Computed values

Rb2ZnI4 [P2_1/m] | r²SCAN + SOC | r2SCAN gap with the coupling 3.42 eV
Dy2O3 [Ia-3], As at the O position (AsO), in the growth that favours it most | r²SCAN with HSE06 band edges (remark: further charges may be stable) | formation energy with Fermi level at valence band top (charge +3) -3.52 eV | formation energy with Fermi level at valence band top (charge +2) -1.34 eV | formation energy with Fermi level at valence band top (charge +1) 0.48 eV | formation energy with Fermi level at valence band top (charge 0) 3.87 eV | formation energy with Fermi level at valence band top (charge -1) 7.23 eV
Cs4ThNp3Se8 [R-3m] | r²SCAN+rVV10 | mean Bader charge (Cs) 0.75 e | mean Bader charge (Th) 2.16 e | mean Bader charge (Np) 1.75 e | mean Bader charge (Se) -1.30 e
L10 VRh | MACE-MPA-0 (machine-learned potential) | bulk modulus 216 GPa
LaNiIr [C2/m] | r2SCAN meta-GGA | volume 19 Å³/atom
single-layer PtSe2 in contact with TaN (100) | r²SCAN+rVV10 with HSE06 band edges (remark: the sheet didn't stay whole; this method failed a lab check: a barrier's change between two contacts, against spectra) | electron barrier 0.835 eV | hole barrier 0.906 eV
SrMgZnGa2 [I-4m2], +1.5% biaxial strain in the (110) plane | vdW-DF-cx | lowest optical phonon at the zone centre (negative if imaginary) 85.20 cm⁻¹
Sr(OH)2 [Pnma] | r2SCAN meta-GGA | energy above hull 0.0 meV/atom | cohesive energy 4.40 eV/atom | density 3.47 g/cm³
Ca2PdPt2 [Immm] | r2SCAN meta-GGA | electrons per atom (filled shells, Pd 4d) 9.5 | band centre from the Fermi level (filled shells, Pd 4d) -2.72 eV | electrons per atom (filled shells, Pt 5d) 9.3 | band centre from the Fermi level (filled shells, Pt 5d) -3.01 eV
NbCrCo [Imma] | HSE06 hybrid DFT | lowest optical phonon at the zone centre (negative if imaginary) -145.0 cm⁻¹
Cu2MgSiS4 [I-42m], at 300 K | r2SCAN meta-GGA | frequency below which heat is carried in 100 nm grains (50%) 56 cm-1 | frequency below which heat is carried in 100 nm grains (90%) 159 cm-1
SrCo3Pd4O12 [Im-3] | r²SCAN+U | log moment slope with log volume 0.53 | hydrostatic bulk modulus 204 GPa